* Al5C3N [P6_3mc, No. 186], hole transport: HSE06 + SOC absolute Seebeck coefficient S(T = 300 K) at doping level N = 1e+18 cm⁻³ 668 μV/K, absolute Seebeck coefficient S(T = 300 K) at doping level N = 1e+19 cm⁻³ 470 μV/K, absolute Seebeck coefficient S(T = 300 K) at doping level N = 1e+20 cm⁻³ 270 μV/K, absolute Seebeck coefficient S(T = 300 K) at doping level N = 1e+21 cm⁻³ 73 μV/K
* TiMnFe4 [F-43m, No. 216]: AM05 (remark: doubtful: it includes the strain energy of another functional's geometry) heat of formation -0.11 eV/atom
* Fe3Si (triiron silicide) [Fm-3m, No. 225], at T = 600 K: r2SCAN meta-GGA frequency at 50% cumulative lattice thermal conductivity 155 cm-1, frequency at 90% cumulative lattice thermal conductivity 272 cm-1
* NiCo2O6 [Cmce]: r²SCAN+U+rVV10 maximum local spin magnetic moment μ_spin within a sphere 1.01 μ_B, min E(other magnetic orders) − min E(altermagnetic orders) -18 meV per magnetic atom
* ScZr2N2 [Immm, No. 71]: r2SCAN meta-GGA L* (CIELAB colour) 70, a* coordinate in CIELAB color space -1, b* coordinate in CIELAB colour space -7, C* 7
* Cu6GaO8Cl [Fm-3m]: HSE06 hybrid DFT size of the largest magnetic moment inside any copper atomic sphere 0.71 μ_B, size of the largest magnetic moment inside any oxygen atomic sphere 0.11 μ_B
* La3MgCo [C2/m, No. 12]: r2SCAN meta-GGA ρλ product along the least favorable axis 29.0 ×10⁻¹⁶ Ω m²
* Cs2Rb5O2Cl3 [I4/mmm]: r²SCAN+rVV10 shifted to the HSE06 gap long-wavelength refractive index 1.62, optical permittivity ε_opt 2.64, refractive index n (λ = 589 nm) 1.68, static electronic birefringence 0.073, refractive-index anisotropy at 589 nm 0.111, direct-transition absorption onset at α = 1 × 10⁴ cm⁻¹ 2.27 eV
* Lu0.875Bi0.125VO4 [I41/amd], random alloy: r2SCAN meta-GGA atomic volume 12.9 Å3/atom
* Ca3ZnMnO6 [R-3c, No. 167]: r²SCAN+U shifted to the HSE06 gap long-wavelength refractive index 2.05, optical permittivity ε_opt 4.20, refractive index n (λ = 589 nm) 2.11, static electronic birefringence 0.070, refractive-index anisotropy at 589 nm 0.079, Abbe number 24
* Pd2PtSb [P4/mmm, No. 123]: r2SCAN meta-GGA L* (CIELAB colour) 83, a* coordinate in CIELAB color space -1, b* coordinate in CIELAB colour space 3, C* 3
* Ti3Rh4Al8 [Fm-3m]: r2SCAN meta-GGA shear modulus 98.6 GPa, modulus of elasticity 245 GPa, Poisson's ratio 0.24, density 5.79 g/cm³, bulk modulus of elasticity 160 GPa, universal elastic anisotropy (AU) 0.14
* La2Ir3Ge [R-3m]: r2SCAN meta-GGA average net Bader charge per La atom 1.42 e, average net Bader charge per Ir atom -0.97 e, average net Bader charge per Ge atom 0.08 e
* HgGaTeCl [P3m1]: r²SCAN+rVV10 shifted to the HSE06 gap calculated E_onset − Eg 0.24 eV, direct-transition absorption onset at α = 10 × 10⁴ cm⁻¹ 2.77 eV, direct absorption coefficient at 589 nm 0.00 per μm, maximum theoretical PV efficiency for a 0.5-micrometer-thick absorber (direct absorption only) 11.9 %
* BaAgSeF [P4/nmm, No. 129], vacancy on the Ag sublattice, in the growth limit that most favours this defect: r²SCAN with HSE06 band edges defect formation energy at the valence band maximum (q = 0) 0.88 eV, defect formation energy at the valence band maximum (q = -1) 0.95 eV
* BaFe2OS2 [Pmmn]: r2SCAN meta-GGA rms vibrational amplitude of O in the a direction at 298 K 0.109 Å, square root of the b-axis mean-square displacement of O at 298 K 0.092 Å, rms displacement of O along c at 298 K 0.122 Å, rms vibrational amplitude of S in the a direction at 298 K 0.094 Å, square root of the b-axis mean-square displacement of S at 298 K 0.100 Å, rms displacement of S along c at 298 K 0.100 Å